Calculated properties

InCd₂CuSe₄ (I-42m, no. 121) / r²SCAN+rVV10 / magnetic moment per atom: 0.00 μB per atom
columbite-(Fe) (Nb₂FeO₆) / r²SCAN+U / magnetic moment per atom: 0.00 μB per atom